Formula & Space group & Method & Result \\
\hline
Na$_2$Pb$_3$ThSe$_6$ & C2/m & r²SCAN+rVV10 & unit cell volume 670.8 Å³; number of formula units Z 2; volume per atom 27.95 Å³ \\
sodium disulfide (NaS) & P6$_3$/mmc & WC & cell volume V 109.9 Å³; number of atoms in the cell 4 \\
Zr$_5$Ta & P$\bar{6}$2m & DFT-HSE06 & unit cell volume (Z = 1) 134.9 Å³ \\
PtGeTe & Pmn21 & WC & cell volume 127.8 Å³; number of formula units Z 2; volume per atom 21.31 Å³ \\